Simulation summary

With DFT (r2SCAN), we obtain for BaCaGeO4 (space group P21/m) a field gradient Vzz (Ba) of -14.6 ×10²¹ V/m², a field gradient's asymmetry (Ba) of 0.16, a quadrupole coupling size (Ba) of 83.1 MHz, a highest NQR line (Ba) of 41.7 MHz, a field gradient Vzz (Ca) of -2.14 ×10²¹ V/m² and a field gradient's asymmetry (Ca) of 0.55. With DFT (r2SCAN), we obtain for KAmN4H8 (space group C2/c) a field gradient Vzz (K) of 1.82 ×10²¹ V/m², a field gradient's asymmetry (K) of 0.56, a quadrupole coupling size (K) of 2.66 MHz and a highest NQR line (K) of 1.40 MHz. With DFT (r2SCAN), we obtain for AuY3N (space group Cmcm) a field gradient Vzz (N) of -0.55 ×10²¹ V/m², a field gradient's asymmetry (N) of 0.43, a quadrupole coupling size (N) of 0.274 MHz and a highest NQR line (N) of 0.235 MHz. Calculations on Al6AuSr2Si4 (space group R-3m) with DFT (r2SCAN) yield a field gradient Vzz (Sr) of -0.80 ×10²¹ V/m², a field gradient's asymmetry (Sr) of 0.00, a quadrupole coupling size (Sr) of 5.92 MHz and a highest NQR line (Sr) of 0.986 MHz. Calculations on Nb8RhSi2Sb4 (space group I-42m) with DFT (r2SCAN) yield a field gradient Vzz (Nb) of 4.32 ×10²¹ V/m², a field gradient's asymmetry (Nb) of 0.84, a quadrupole coupling size (Nb) of 33.5 MHz, a highest NQR line (Nb) of 5.24 MHz, a field gradient Vzz (Rh) of -3.28 ×10²¹ V/m² and a field gradient's asymmetry (Rh) of 0.00. With DFT (r2SCAN), we obtain for ZnAg2Cu (space group P4mm) a field gradient Vzz (Cu) of 0.61 ×10²¹ V/m², a field gradient's asymmetry (Cu) of 0.00, a quadrupole coupling size (Cu) of 3.23 MHz, a highest NQR line (Cu) of 1.62 MHz, a field gradient Vzz (Zn) of 0.25 ×10²¹ V/m² and a field gradient's asymmetry (Zn) of 0.00. With DFT (r2SCAN), we obtain for Pd2YF11 (space group I4/mcm) a field gradient Vzz (Y) of 4.45 ×10²¹ V/m² and a field gradient's asymmetry (Y) of 0.00. Calculations on NiNaCs2Br6 (space group P-3m1) with r2SCAN+U+rVV10 yield a field gradient Vzz (Cs) of 4.84 ×10²¹ V/m², a field gradient's asymmetry (Cs) of 0.00, a quadrupole coupling size (Cs) of 0.401 MHz, a highest NQR line (Cs) of 0.086 MHz, a field gradient Vzz (Na) of -0.31 ×10²¹ V/m² and a field gradient's asymmetry (Na) of 0.00. With DFT (r2SCAN), we obtain for TiSc2K2S6 (space group C2/m) a field gradient Vzz (K) of -2.54 ×10²¹ V/m², a field gradient's asymmetry (K) of 0.11, a quadrupole coupling size (K) of 3.70 MHz, a highest NQR line (K) of 1.85 MHz, a field gradient Vzz (Sc) of 0.27 ×10²¹ V/m² and a field gradient's asymmetry (Sc) of 0.27. Calculations on LaIrGa4 (space group Cmcm) with DFT (r2SCAN) yield a field gradient Vzz (La) of 7.84 ×10²¹ V/m², a field gradient's asymmetry (La) of 0.18, a quadrupole coupling size (La) of 39.1 MHz and a highest NQR line (La) of 8.35 MHz. Calculations on AgGd3SiS7 (space group P6_3) with DFT (r2SCAN) yield a field gradient Vzz (Si) of -1.07 ×10²¹ V/m² and a field gradient's asymmetry (Si) of 0.00. Calculations on CaNa2GeCl6 (space group R3) with r2SCAN+rVV10 yield a field gradient Vzz (Ca) of 0.24 ×10²¹ V/m², a field gradient's asymmetry (Ca) of 0.00, a quadrupole coupling size (Ca) of 0.240 MHz, a highest NQR line (Ca) of 0.051 MHz, a field gradient Vzz (Ge) of 0.09 ×10²¹ V/m² and a field gradient's asymmetry (Ge) of 0.00. Calculations on OsAgCsBr6 (space group P312) with r2SCAN+rVV10 yield a field gradient Vzz (Br) of 34.6 ×10²¹ V/m², a quadrupole coupling size (Br) of 258 MHz and a highest NQR line (Br) of 133 MHz. With DFT (r2SCAN), we obtain for AlPdLaGe2 (space group I-4m2) a field gradient Vzz (Ge) of 9.71 ×10²¹ V/m², a field gradient's asymmetry (Ge) of 0.30, a quadrupole coupling size (Ge) of 46.0 MHz and a highest NQR line (Ge) of 7.61 MHz. With r2SCAN+rVV10, we obtain for AgRb3Se2 (space group R-3c) a field gradient Vzz (Rb) of 3.25 ×10²¹ V/m², a field gradient's asymmetry (Rb) of 0.60, a quadrupole coupling size (Rb) of 10.5 MHz, a highest NQR line (Rb) of 5.55 MHz, a field gradient Vzz (Ag) of -23.4 ×10²¹ V/m² and a field gradient's asymmetry (Ag) of 0.00. Calculations on HfMgAc2O6 (space group P2_1/c) with DFT (r2SCAN) yield a field gradient Vzz (Hf) of -3.18 ×10²¹ V/m², a field gradient's asymmetry (Hf) of 0.87, a quadrupole coupling size (Hf) of 259 MHz and a highest NQR line (Hf) of 51.1 MHz. Calculations on Ni4Hf4Si7 (space group I4/mmm) with DFT (r2SCAN) yield a field gradient Vzz (Ni) of -1.87 ×10²¹ V/m², a field gradient's asymmetry (Ni) of 0.91, a quadrupole coupling size (Ni) of 7.34 MHz and a highest NQR line (Ni) of 4.14 MHz. With DFT (r2SCAN), we obtain for LaNi2Al9 (space group P6/mmm) a field gradient Vzz (La) of -1.64 ×10²¹ V/m², a field gradient's asymmetry (La) of 0.00, a quadrupole coupling size (La) of 8.17 MHz, a highest NQR line (La) of 1.75 MHz, a field gradient Vzz (Ni) of -2.20 ×10²¹ V/m² and a field gradient's asymmetry (Ni) of 0.00. Calculations on LuSCl (space group Pmmn) with r2SCAN+rVV10 yield a field gradient Vzz (Lu) of -4.03 ×10²¹ V/m², a field gradient's asymmetry (Lu) of 0.23, a quadrupole coupling size (Lu) of 340 MHz, a highest NQR line (Lu) of 72.4 MHz, a field gradient Vzz (S) of 1.14 ×10²¹ V/m² and a field gradient's asymmetry (S) of 0.59. Calculations on Rh9Ta2Ti (space group P4/mmm) with DFT (r2SCAN) yield a field gradient Vzz (Ti) of 0.30 ×10²¹ V/m², a field gradient's asymmetry (Ti) of 0.00, a quadrupole coupling size (Ti) of 1.80 MHz, a highest NQR line (Ti) of 0.385 MHz, a field gradient Vzz (Ta) of -0.77 ×10²¹ V/m² and a field gradient's asymmetry (Ta) of 0.00. With r2SCAN+rVV10, we obtain for C12H16AgBF4N4O2 (space group P-4) a field gradient Vzz (Ag) of -4.05 ×10²¹ V/m², a field gradient's asymmetry (Ag) of 0.00, a field gradient Vzz (B) of 0.00 ×10²¹ V/m², a field gradient Vzz (O) of -19.1 ×10²¹ V/m², a field gradient's asymmetry (O) of 0.82 and a quadrupole coupling size (O) of 11.9 MHz. Calculations on FeNaI4 (space group I-4) with r2SCAN+U+rVV10 yield a field gradient Vzz (I) of 31.6 ×10²¹ V/m², a field gradient's asymmetry (I) of 0.19, a quadrupole coupling size (I) of 525 MHz and a highest NQR line (I) of 156 MHz. Calculations on AlTl2CsF6 (space group R-3m) with DFT (r2SCAN) yield a field gradient Vzz (Cs) of -14.9 ×10²¹ V/m², a field gradient's asymmetry (Cs) of 0.00, a quadrupole coupling size (Cs) of 1.23 MHz, a highest NQR line (Cs) of 0.264 MHz, a field gradient Vzz (Tl) of 0.29 ×10²¹ V/m² and a field gradient's asymmetry (Tl) of 0.00. With r2SCAN+rVV10, we obtain for TlCeAlSe4 (space group P21/m) a field gradient Vzz (Tl) of 5.29 ×10²¹ V/m², a field gradient's asymmetry (Tl) of 0.98, a field gradient Vzz (Al) of -1.14 ×10²¹ V/m², a field gradient's asymmetry (Al) of 0.45, a quadrupole coupling size (Al) of 4.04 MHz and a highest NQR line (Al) of 1.17 MHz.